First-principles data

1. Mn$_{2}$Co$_{3}$CuAl$_{2}$ [Pn$\bar{3}$m]: DFT-r2SCAN unit cell volume (16 atoms) 190.9 Å³
2. TaSbO5 [Cmcm]: DFT-PBEsol unit cell volume (28 atoms) 509.2 Å³, volume per atom 18.19 Å³
3. K$_{2}$CuBr$_{3}$ [Pnma]: r2SCAN+rVV10 unit cell volume 693.8 Å³, number of atoms in the cell 24
4. CsCrS$_{2}$ [R$\bar{3}$m]: PET-OMat-S (machine-learned potential) unit cell volume (hexagonal axes) 280.1 Å³, number of formula units Z 3